Computed values

Formula & Space group & Case & Theory & Remark & Result \\
\hline
SrNi2Rh3 & P6/mmm & - & DFT-r2SCAN & - & N_4d(E_F) of Sr in states/(eV·Sr atom) 0.19; N_3d(E_F) of Ni in states/(eV·Ni atom) 1.12; N_4d(E_F) of Rh in states/(eV·Rh atom) 1.10 \\
WMo2Mn & F-43m & - & DFT-HSE06 & - & cell volume per atom 14.3 Å3/atom \\
CsYCdSe3 & Cmcm & F_{Se} center, site 8f at 0 0.38 0.54, in the growth that favours it most & r2SCAN+rVV10 with HSE06 band edges & further charges may be stable & charge-state +1 formation energy (E_F at the VB maximum) -0.07 eV; charge-state 0 formation energy (E_F at the VB maximum) 1.94 eV; charge-state -1 formation energy (E_F at the VB maximum) 3.89 eV \\
Mg3ZnSeTe3 & Cm & - & DFT-PBEsol & - & v_t (polycrystal) 1.875 km/s; elastic Debye temperature θ_D 201.5 K \\